Computed values

Cd4OS3 (space group Pmn21); DFT-r2SCAN; energy above hull: 37 meV/atom; cohesive energy: 2.88 eV/atom; density: 5.13 g/cm³
C20H20N4 (space group P-1); r2SCAN+rVV10; energy above hull: 202 meV/atom; cohesive energy: 4.99 eV/atom; density: 1.33 g/cm³